First-principles data

- C$_{14}$H$_{12}$N$_2$S$_4$ (P2$_1$/c): r2SCAN+rVV10 electric field gradient (EFG) V$_{zz}$ at nitrogen nuclei -7.47 ×10²¹ V/m², η of the EFG at N 0.21, unsigned quadrupole coupling constant (QCC) of N 3.69 MHz, highest ν$_{NQR}$(N) 2.96 MHz
- C$_7$H$_6$N$_4$Zn (C2/c): r2SCAN+rVV10 electric field gradient (EFG) V$_{zz}$ at zinc nuclei -1.91 ×10²¹ V/m², η of the EFG at Zn 0.98, unsigned quadrupole coupling constant (QCC) of Zn 5.64 MHz, highest ν$_{NQR}$(Zn) 1.50 MHz
- C$_6$H$_2$Br$_2$Cl$_3$NO (P2$_1$/c): r2SCAN+rVV10 electric field gradient (EFG) V$_{zz}$ at oxygen nuclei -16.1 ×10²¹ V/m², η of the EFG at O 0.01, unsigned quadrupole coupling constant (QCC) of O 9.99 MHz, highest ν$_{NQR}$(O) 3.00 MHz, electric field gradient (EFG) V$_{zz}$ at nitrogen nuclei -5.02 ×10²¹ V/m², η of the EFG at N 0.51
- InRh$_4$Te$_8$ (F$\bar{4}$3m): r2SCAN+rVV10 electric field gradient (EFG) V$_{zz}$ at indium nuclei 0.00 ×10²¹ V/m², electric field gradient (EFG) V$_{zz}$ at rhodium nuclei -2.62 ×10²¹ V/m², η of the EFG at Rh 0.00
- ScCrAs$_2$ (R$\bar{3}$m): r2SCAN electric field gradient (EFG) V$_{zz}$ at scandium nuclei 0.71 ×10²¹ V/m², η of the EFG at Sc 0.00, unsigned quadrupole coupling constant (QCC) of Sc 3.80 MHz, highest ν$_{NQR}$(Sc) 0.814 MHz, electric field gradient (EFG) V$_{zz}$ at chromium nuclei 1.67 ×10²¹ V/m², η of the EFG at Cr 0.00
- Sc8PtIn3 (P63mc): r2SCAN electric field gradient (EFG) V$_{zz}$ at indium nuclei 5.24 ×10²¹ V/m², η of the EFG at In 0.76, unsigned quadrupole coupling constant (QCC) of In 97.8 MHz, highest ν$_{NQR}$(In) 15.5 MHz
- YAsSe (Pnma): r2SCAN electric field gradient (EFG) V$_{zz}$ at yttrium nuclei 2.60 ×10²¹ V/m², η of the EFG at Y 0.27, electric field gradient (EFG) V$_{zz}$ at arsenic nuclei -31.6 ×10²¹ V/m², η of the EFG at As 0.21, unsigned quadrupole coupling constant (QCC) of As 238 MHz, highest ν$_{NQR}$(As) 120 MHz
- NbPd15Zn4 (P4/mmm): r2SCAN electric field gradient (EFG) V$_{zz}$ at niobium nuclei -0.29 ×10²¹ V/m², η of the EFG at Nb 0.00, unsigned quadrupole coupling constant (QCC) of Nb 2.23 MHz, highest ν$_{NQR}$(Nb) 0.372 MHz